Calculated properties

PBE+D3 gives CeRu4P12 (Im-3) a magnetic moment of 0.00 μB/formula unit.
PBEsol gives Pt2Co5Ni3 (P3m1) (remark: another spin order may be lower) a magnetic moment of 11.29 μB/formula unit.
PBE+U gives GdOs4Sn6 (I-42m) a magnetic moment of 0.00 μB/formula unit.
BEEF-vdW gives MgAg5Hg2 (Pbam) a magnetic moment of 0.00 μB/formula unit.
r2SCAN predicts that ZnCo3S4 (Pmn21) has a magnetic moment of 0.00 μB/formula unit.
optB86b-vdW gives tsumoite (BiTe) a magnetic moment of 0.00 μB/formula unit.
PBE+U gives Rb3GdCl6 (Fm-3m) (remark: another spin order may be lower) a magnetic moment of 7.0 μB/formula unit.
r2SCAN predicts that Wadsley–Roth Nb12WO33 has a magnetic moment of 0.00 μB/formula unit.
HSEsol predicts that Cs2LiVI6 (P-3m1) (remark: other calculations of this phase find no net moment) has a magnetic moment of 2.0 μB/formula unit.
PBE gives Co6Pd14Bi7 (R-3) (remark: another spin order may be lower) a magnetic moment of 11.29 μB/formula unit.
r2SCAN+rVV10 gives TlPb2Se3 (Immm) a magnetic moment of 0.00 μB/formula unit.
WC gives ScVTa2O8 (P2) (remark: another spin order may be lower) a magnetic moment of 2.00 μB/formula unit.
r2SCAN+U predicts that YBO3 (Pnma) has a magnetic moment of 0.00 μB/formula unit.
r2SCAN predicts that LiTb2Ni6Al7Si2 (Cmmm) (remark: 4f moments left out) has a magnetic moment of 0.00 μB/formula unit.
r2SCAN+rVV10 predicts that ZrBrCl2 (Pmmn) has a magnetic moment of 0.00 μB/formula unit.
HSEsol gives TlMg3Hg4Cd8S16 (P-42m) a magnetic moment of 0.00 μB/formula unit.
RPBE gives VFe5Sn2Ge2 (Cm) (remark: doubtful; another spin order may be lower) a magnetic moment of 8.86 μB/formula unit.
r2SCAN gives Cu2MnO4 (P21212) a magnetic moment of 1.00 μB/formula unit.
r2SCAN gives Y2Fe3Si5 (P4/mnc) a magnetic moment of 0.00 μB/formula unit.
r2SCAN gives SrFeSbO5 (P-1) a magnetic moment of 0.00 μB/formula unit.
r2SCAN gives Cs2CaSnO4 (Pca21) a magnetic moment of 0.00 μB/formula unit.
WC gives cubic perovskite SrFeO3 (Pm-3m) a magnetic moment of 3.40 μB/formula unit.
LDA gives K2MnFeC6N6 (Fm-3m) (remark: another spin order may be lower) a magnetic moment of 5.00 μB/formula unit.
r2SCAN+U+rVV10 predicts that Rb3Cr2SnBr9 (P-3m1) has a magnetic moment of 8.00 μB/formula unit.
HSE06 predicts that LaZnGa2AlP4O (R3m) has a magnetic moment of 0.00 μB/formula unit.
HSE06 predicts that SrTeO3 (C2/c) has a magnetic moment of 0.00 μB/formula unit.
r2SCAN gives Ti2MnFe (P4/mmm) (remark: doubtful) a magnetic moment of 0.80 μB/formula unit.
r2SCAN+rVV10 gives LiAgPdI6 (C2) a magnetic moment of 0.00 μB/formula unit.
r2SCAN+U gives YFeO3 (R-3c) a magnetic moment of 0.00 μB/formula unit.
r2SCAN predicts that LiMnZnAs2 (I-4) has a magnetic moment of 4.0 μB/formula unit.
r2SCAN+rVV10 gives Cs2PtF6 (P-3m1) a magnetic moment of 0.00 μB/formula unit.
r2SCAN predicts that ZrZnGaAl (Pmmm) has a magnetic moment of 0.00 μB/formula unit.